We ran r2SCAN+rVV10 on Y₄SbTe₃ [No. 139] and found that its band center ε_5s − EF of occupied Te states is -12.95 eV, its 5p orbital population per Te atom (occupied states) is 4.5 and its band center ε_5p − EF of occupied Te states is -4.65 eV.
When BaLaS₂ [No. 194] is calculated with r2SCAN+rVV10, the band center ε_3p − EF of occupied S states is -4.23 eV.